DFT results

Crystal, Symmetry, Functional, Result
rhombohedral Rh4FeSi2, R-3m, r2SCAN meta-GGA, compression modulus 227 GPa
trigonal Y2CeN3, P-3m1, r2SCAN meta-GGA, avg. Bader vol. (Ce) 17.4 Å^3; avg. Bader vol. (Y) 13.3 Å^3; avg. Bader vol. (N) 15.8 Å^3
Mg2InSbTe2, P63mc, G0W0 with spin-orbit coupling, calculated E_g 1.38 eV
monoclinic Ca5B3O9F, Cm, r2SCAN meta-GGA, elastic tensor component C11 161 GPa; elastic tensor component C12 66.5 GPa; elastic tensor component C13 76.5 GPa; elastic tensor component C22 163 GPa; elastic tensor component C23 56.1 GPa; elastic tensor component C33 148 GPa